DFT results

[r²SCAN] Nb6C2N (P-3m1): partial DOS of Nb 4d states at EF per eV and Nb atom = 0.44, partial DOS of C 2p states at EF per eV and C atom = 0.043, partial DOS of N 2p states at EF per eV and N atom = 0.045
[r²SCAN] PdVO4 (I41md): partial DOS of Pd 4d states at EF per eV and Pd atom = 0.029, partial DOS of V 3d states at EF per eV and V atom = 0.097, partial DOS of O 2p states at EF per eV and O atom = 0.009
[r²SCAN] ZrFe4In (F-43m): partial DOS of Zr 4d states at EF per eV and Zr atom = 0.87, partial DOS of Fe 3d states at EF per eV and Fe atom = 1.07, partial DOS of In 5s states at EF per eV and In atom = 0.019, partial DOS of In 5p states at EF per eV and In atom = 0.42
[r²SCAN] Y12Zn6Sn (Im-3, #204): partial DOS of Y 4d states at EF per eV and Y atom = 0.77, partial DOS of Zn 3d states at EF per eV and Zn atom = 0.009, partial DOS of Sn 5s states at EF per eV and Sn atom = 0.005, partial DOS of Sn 5p states at EF per eV and Sn atom = 0.060
[r²SCAN] Cr3GaN (P-4m2, #115): partial DOS of Cr 3d states at EF per eV and Cr atom = 0.62, partial DOS of Ga 4s states at EF per eV and Ga atom = 0.044, partial DOS of Ga 4p states at EF per eV and Ga atom = 0.26, partial DOS of N 2p states at EF per eV and N atom = 0.072
[r²SCAN] Y2Au2Si3 (Cmcm): partial DOS of Y 4d states at EF per eV and Y atom = 0.43, partial DOS of Au 5d states at EF per eV and Au atom = 0.078, partial DOS of Si 3p states at EF per eV and Si atom = 0.16
[r²SCAN] Nb3Fe8Ir (P3m1, #156): partial DOS of Nb 4d states at EF per eV and Nb atom = 1.57, partial DOS of Fe 3d states at EF per eV and Fe atom = 0.75, partial DOS of Ir 5d states at EF per eV and Ir atom = 0.67
[r2SCAN+rVV10] InSn2Se4 (I-42d, #122): partial DOS of In 5s states at EF per eV and In atom = 0.016, partial DOS of In 5p states at EF per eV and In atom = 0.023, partial DOS of Sn 5s states at EF per eV and Sn atom = 0.24, partial DOS of Sn 5p states at EF per eV and Sn atom = 0.080, partial DOS of Se 4p states at EF per eV and Se atom = 0.25
[r²SCAN] ScZr2InN (P4/mmm, #123): partial DOS of Sc 3d states at EF per eV and Sc atom = 0.64, partial DOS of Zr 4d states at EF per eV and Zr atom = 1.00, partial DOS of In 5s states at EF per eV and In atom = 0.003, partial DOS of In 5p states at EF per eV and In atom = 0.061, partial DOS of N 2p states at EF per eV and N atom = 0.068
[r²SCAN] Li7Ba2 (R-3m): partial DOS of Ba 5d states at EF per eV and Ba atom = 1.38
[r²SCAN] CoGe13Si17P (Pm, #6): partial DOS of Co 3d states at EF per eV and Co atom = 0.17, partial DOS of Ge 4s states at EF per eV and Ge atom = 0.003, partial DOS of Ge 4p states at EF per eV and Ge atom = 0.011, partial DOS of Si 3p states at EF per eV and Si atom = 0.016, partial DOS of P 3p states at EF per eV and P atom = 0.039
[r²SCAN] Ti3CN2 (Immm): partial DOS of Ti 3d states at EF per eV and Ti atom = 0.59, partial DOS of C 2p states at EF per eV and C atom = 0.099, partial DOS of N 2p states at EF per eV and N atom = 0.11
[r²SCAN] ZrMo3Fe8 (P3m1, #156): partial DOS of Zr 4d states at EF per eV and Zr atom = 0.49, partial DOS of Mo 4d states at EF per eV and Mo atom = 0.85, partial DOS of Fe 3d states at EF per eV and Fe atom = 0.46
[r²SCAN] MgVPt2 (P4/mmm, #123): partial DOS of V 3d states at EF per eV and V atom = 0.95, partial DOS of Pt 5d states at EF per eV and Pt atom = 0.21
[r²SCAN] Y8CuAl2 (C2/m, #12): partial DOS of Y 4d states at EF per eV and Y atom = 0.93, partial DOS of Cu 3d states at EF per eV and Cu atom = 0.14, partial DOS of Al 3p states at EF per eV and Al atom = 0.32
[r²SCAN] CaZn13 (Fm-3c, #226): partial DOS of Ca 3d states at EF per eV and Ca atom = 0.36, partial DOS of Zn 3d states at EF per eV and Zn atom = 0.004
[r²SCAN] La2CuZnAl6 (P4mm, #99): partial DOS of La 5d states at EF per eV and La atom = 0.31, partial DOS of La 4f states at EF per eV and La atom = 0.062, partial DOS of Cu 3d states at EF per eV and Cu atom = 0.040, partial DOS of Zn 3d states at EF per eV and Zn atom = 0.008, partial DOS of Al 3p states at EF per eV and Al atom = 0.14
[r²SCAN] In7Bi (Fm-3m, #225): partial DOS of In 5s states at EF per eV and In atom = 0.14, partial DOS of In 5p states at EF per eV and In atom = 0.27, partial DOS of Bi 6s states at EF per eV and Bi atom = 0.036, partial DOS of Bi 6p states at EF per eV and Bi atom = 0.49
[r2SCAN+U+rVV10] RbSr3Cu4Cl12 (R32, #155): partial DOS of Sr 4d states at EF per eV and Sr atom = 0.052, partial DOS of Cu 3d states at EF per eV and Cu atom = 2.12, partial DOS of Cl 3p states at EF per eV and Cl atom = 0.34
[r²SCAN] Zr5Si2As (I4/mcm, #140): partial DOS of Zr 4d states at EF per eV and Zr atom = 1.07, partial DOS of Si 3p states at EF per eV and Si atom = 0.19, partial DOS of As 4s states at EF per eV and As atom = 0.016, partial DOS of As 4p states at EF per eV and As atom = 0.081
[r2SCAN+rVV10] Hf3CBi2 (Immm, #71): partial DOS of Hf 5d states at EF per eV and Hf atom = 0.69, partial DOS of C 2p states at EF per eV and C atom = 0.082, partial DOS of Bi 6s states at EF per eV and Bi atom = 0.027, partial DOS of Bi 6p states at EF per eV and Bi atom = 0.29
[r²SCAN] LaAlGe (I41md): partial DOS of La 5d states at EF per eV and La atom = 0.17, partial DOS of La 4f states at EF per eV and La atom = 0.034, partial DOS of Al 3p states at EF per eV and Al atom = 0.062, partial DOS of Ge 4s states at EF per eV and Ge atom = 0.012, partial DOS of Ge 4p states at EF per eV and Ge atom = 0.047
[r²SCAN] Sc10In3Sb3 (P-62m, #189): partial DOS of Sc 3d states at EF per eV and Sc atom = 0.69, partial DOS of In 5s states at EF per eV and In atom = 0.005, partial DOS of In 5p states at EF per eV and In atom = 0.18, partial DOS of Sb 5s states at EF per eV and Sb atom = 0.007, partial DOS of Sb 5p states at EF per eV and Sb atom = 0.050
[r2SCAN+rVV10] V2Se3S (Pm, #6): partial DOS of V 3d states at EF per eV and V atom = 0.71, partial DOS of Se 4p states at EF per eV and Se atom = 0.21, partial DOS of S 3p states at EF per eV and S atom = 0.13